Crystal, Space group, Method, ρ_calc [g/cm3], E_compound − E_competing phases [meV per atom], Cohesion energy [eV per atom]
Ge2MoO7, "P21/c, monoclinic", r²SCAN+rVV10, 5.80, 111, 5.27